First-principles data

Within r2SCAN, TaEuSr2O6 (space group No. 148) is found to have an energy above hull of 11 meV/atom, a cohesive energy of 6.33 eV/atom, a density of 6.91 g/cm³ and a formation energy with spin-orbit coupling of -3.256 eV/atom. Within HSE06, TaGeSe2 (space group No. 187) is found to have a volume of 22 Å³/atom. P63/mcm Ta5N6(10-10) on P4/nmm ZrS(001) was studied in r2SCAN+rVV10, where its work of separation equals 2.42 J/m², its shortest distance across equals 2.41 Å and its contact potential equals 0.62 eV. Within r2SCAN, SnInAu2 (space group No. 59) is found to have an elastic constant (C44) of 36.5 GPa, an elastic constant (C55) of 10.2 GPa and an elastic constant (C66) of 38.4 GPa. Within r2SCAN+rVV10 with HSE06 band edges, Pm-3m YB6(110) on P42/nmc HfO2(100) (remark: this method failed a lab check: a barrier's change between two metals on one substrate) is found to have an electron barrier of 2.31 eV and a hole barrier of 3.99 eV. Within r2SCAN+rVV10 with HSE06 band edges, a F antisite on the O site in SnB2O3F2 (space group No. 157) (at the defect's most favorable μ limit) (remark: further charges may be stable) is found to have a formation energy with Fermi level in mid gap of 1.22 eV. HfSe3 (hafnium triselenide) (space group No. 11) was studied in r2SCAN+rVV10, where its elastic constant (C46) equals 0.5 GPa. Within HSE06, Cd4SeSPo2 (space group No. 5) is found to have a lattice constant a of 9.044 Å, a lattice constant b of 12.66 Å, a lattice constant c of 6.395 Å, a density of 6.280 g/cm³ and a mean distance to the nearest neighbour of 2.670 Å. Cu2Pd8Ti (space group No. 12) was studied in r2SCAN, where its absorption of a small sphere in water (400 to 700 nm) equals 12 μm²/μm³ and its absorption of a small sphere in water (700 to 1350 nm) equals 2.7 μm²/μm³. Mn23Si6 (space group No. 225) was studied in r2SCAN, where its calculated band gap equals 0.0 eV. U2MnK2Se6 (space group No. 12) was studied in HSE06, where its calculated least direct gap equals 1.90 eV. Within r2SCAN+rVV10, Zn2AgRbCl6 (space group No. 15) is found to have an energy above hull of 42 meV/atom, a cohesive energy of 2.95 eV/atom and a density of 3.19 g/cm³. Within r2SCAN+rVV10 with HSE06 band edges, β-MoTe2(001)/hexagonal AlN(0001)A (remark: this method failed a lab check: a barrier's change between two metals on one substrate) is found to have an electron barrier of 2.15 eV and a hole barrier of 3.49 eV. HfAg2K2S4 (space group No. 21) was studied in r2SCAN+rVV10 shifted to the HSE06 gap, where its onset of direct absorption at 1 per μm equals 3.34 eV, its calculated onset above band gap equals 0.52 eV, its onset of direct absorption at 10 per μm equals 3.99 eV, its direct absorption at 589 nm equals 0.00 per μm and its efficiency of an ideal solar cell 0.5 μm thick by direct absorption equals 1.6 %. Within r2SCAN, KScC2O6 (space group No. 148) is found to have a mean Bader basin volume (K) of 19.2 Å³, a mean Bader basin volume (Sc) of 8.4 Å³, a mean Bader basin volume (C) of 3.3 Å³ and a mean Bader basin volume (O) of 15.6 Å³. Within r2SCAN with HSE06 band edges, interstitial H in Si(CN2)2 (space group Pn-3m) (remark: The perfect crystal gains by a distortion that a defect or a carrier set off in another calculation, so it is probably unstable at 0 K, and these numbers are for the undistorted form) is found to have a transition level above valence band (+1/0) of 2.53 eV, a transition level below conduction band (+1/0) of 3.04 eV, a transition level above valence band (0/-1) of 2.63 eV and a transition level below conduction band (0/-1) of 2.93 eV. Within rev-vdW-DF2, Er2NCl2 (space group P-3m1) (remark: 4f moments left out) is found to have a magnetic moment of 0.0 μB/atom. Within r2SCAN, Bi3Ni3TaMg2 (space group No. 9) is found to have a nearest neighbours (Ta–Ni) of 2.49 Å, a nearest neighbours (Ni–Bi) of 2.62 Å and a nearest neighbours (Mg–Ni) of 2.69 Å. RuSr3LiO6 (space group No. 167) was studied in r2SCAN, where its largest atomic moment equals 1.57 μB, its magnetisation equals 0.00 T and its lead of parallel spins over the best other order equals -28 meV per magnetic atom. ZnHg3Te4 (space group No. 38) (pressure: 2 GPa) was studied in HSE06, where its calculated band gap equals 0.5 eV. Co2SrSb2 (space group No. 139) was studied in r2SCAN, where its interband ε2 (3 eV) equals 7.6 and its interband ε2 (5 eV) equals 7.3. CuPtCoTi (space group No. 47) was studied in r2SCAN, where its states at the Fermi level equals 0.27 per eV per atom. The Se 3d core level of 3R-molybdenum(IV) selenide (reference: 2H-NbSe2, in space group 194) was studied in r2SCAN, where its binding energy from the valence band top equals 53.97 eV, its binding energy shift equals 0.87 eV, its initial state part of the shift equals 0.59 eV and its screening part of the shift equals 0.27 eV. Within r2SCAN, Sn2InSc3 (space group No. 15) is found to have an electrons per atom (filled shells, Sc 3d) of 1.9, a band centre from the Fermi level (filled shells, Sc 3d) of -1.41 eV, an electrons per atom (filled shells, In 5s) of 1.2, a band centre from the Fermi level (filled shells, In 5s) of -5.42 eV, an electrons per atom (filled shells, In 5p) of 2.4 and a band centre from the Fermi level (filled shells, In 5p) of -2.32 eV. AlGaCu2O4 (space group No. 164) was studied in r2SCAN, where its bulk modulus equals 182 GPa. 3R-tungsten(IV) sulfide (space group No. 160) was studied in r2SCAN, where its rms displacement along one axis (S, 0 K) equals 4.3 pm, its rms displacement along one axis (S, 300 K) equals 7.2 pm, its rms displacement along one axis (W, 0 K) equals 2.7 pm and its rms displacement along one axis (W, 300 K) equals 6.1 pm. Within r2SCAN, K2Cs2Se (space group No. 166) is found to have a volume of 61 Å³/atom. Within r2SCAN+rVV10, C5H6CoO4 (space group No. 13) is found to have a gap slope with pressure of -44.4 meV/GPa, a calculated gap slope with log volume of 0.73 eV, a calculated least direct gap slope with log volume of 0.75 eV, a log moment slope with log volume of 0.07 and a hydrostatic bulk modulus of 16.5 GPa. N-type carriers in ZnHgSe2 (space group No. 31) was studied in r2SCAN+SOC (remark: The undoped crystal's own electrons and holes change the coefficient by 10 μV/K or more up to 10¹⁸ per cm³ at 600 K and up to 10¹⁸ at 900 K, and the second set's often at heavier doping and lower temperature too. Those values hang on the gap, and on giving electrons and holes the same relaxation time. r2SCAN usually makes a gap too narrow. HSE06 gives these bands a gap of 0.81 eV), where its Seebeck coefficient at 900 K (doping 1e+18 per cm³) equals -176 μV/K and its Seebeck coefficient at 900 K (doping 1e+19 per cm³) equals -134 μV/K. Ga4ZnAu3La2 (space group No. 115) was studied in r2SCAN, where its colour CIELAB (L*) equals 79, its colour CIELAB (a*) equals -1, its colour CIELAB (b*) equals 6 and its colour CIELAB (C*) equals 6. Sn3BiBa4O12 (space group No. 229) was studied in r2SCAN, where its volume equals 15 Å³/atom. SnIn2TlBr5 (space group No. 36) was studied in r2SCAN+rVV10, where its calculated least direct gap equals 2.14 eV and its calculated band gap with spin-orbit coupling equals 1.88 eV.